Calculated properties

At the r²SCAN+rVV10 level, indium(II) telluride-II shows a least plasma energy over polarisations of 6.73 eV, a ratio of the second-greatest to the greatest of the three principal plasma energies of 1, a share of sunlight that a flat surface absorbs of 38 %, a plasmonic quality −ε1/ε2 at 800 nm of 2.38, a reflectance at 800 nm of 71 % and a contrast of the reflectance between polarisations at 800 nm of 0 points. At the r2SCAN level, Ba6O5 (P4/mmm, no. 123) shows a least plasma energy over polarisations of 1.37 eV, a ratio of the second-greatest to the greatest of the three principal plasma energies of 1, a share of sunlight that a flat surface absorbs of 76 %, a plasmonic quality −ε1/ε2 at 1550 nm of 1.44, a reflectance at 1550 nm of 53 % and a contrast of the reflectance between polarisations at 1550 nm of 38 points. At the r2SCAN level, Cu2PrSn2 (P4/nmm, no. 129) (wavelength: 500, thickness: 10) shows a least plasma energy over polarisations of 3.75 eV, a ratio of the second-greatest to the greatest of the three principal plasma energies of 1, a reflectance at 500 nm of 56 %, a plasmonic quality −ε1/ε2 at 500 nm of 0.16, a lightness L* of 79 and a redness a* of -1. According to r2SCAN, spinel LiO4Ti2 has a least plasma energy over polarisations of 2.18 eV, a ratio of the second-greatest to the greatest of the three principal plasma energies of 1, a share of sunlight that a flat surface absorbs of 76 %, a transmittance of daylight through a film 10 nm thick of 98 %, a plasmonic quality −ε1/ε2 at 633 nm of 0.00 and a reflectance at 633 nm of 3 %. At the r²SCAN+rVV10 level, Ba7O21Sb3Sn4 (R-3m, no. 166) shows a least plasma energy over polarisations of 2.26 eV, a ratio of the second-greatest to the greatest of the three principal plasma energies of 1, a share of sunlight that a flat surface absorbs of 63 %, a transmittance of daylight through a film 10 nm thick of 94 %, a plasmonic quality −ε1/ε2 at 633 nm of 0.00 and a reflectance at 633 nm of 5 %. According to r²SCAN+rVV10, LaO3Sr2 (I4/mmm, no. 139) has a least plasma energy over polarisations of 3.36 eV, a ratio of the second-greatest to the greatest of the three principal plasma energies of 1, a share of sunlight that a flat surface absorbs of 50 %, a transmittance of daylight through a film 10 nm thick of 92 %, a plasmonic quality −ε1/ε2 at 633 nm of 0.86 and a reflectance at 633 nm of 45 %. According to r2SCAN, Ba3Cu2KLi2Po2Te6 (Cmm2, no. 35) (wavelength: 633, thickness: 10) has a least plasma energy over polarisations of 0.03 eV, a ratio of the second-greatest to the greatest of the three principal plasma energies of 0.99, a width of the clear window above the lowest plasmon of 0.00 eV, a reflectance at 633 nm of 30 %, a plasmonic quality −ε1/ε2 at 633 nm of 0.00 and a lightness L* of 48. At the r2SCAN level, Cl4Cu7S3 (Cm, no. 8) shows a least plasma energy over polarisations of 1.04 eV, a ratio of the second-greatest to the greatest of the three principal plasma energies of 0.59, a share of sunlight that a flat surface absorbs of 65 %, a transmittance of daylight through a film 200 nm thick of 12 %, a plasmonic quality −ε1/ε2 at 555 nm of 0.00 and a reflectance at 555 nm of 6 %.